First-principles data

[r²SCAN+rVV10] Ca2Y2Sn2O in I4/mmm: magnetic moment per formula unit = 0.00 μB
[DFT (r2SCAN)] Ti3Cu in P4/mmm: magnetic moment per formula unit = 0.00 μB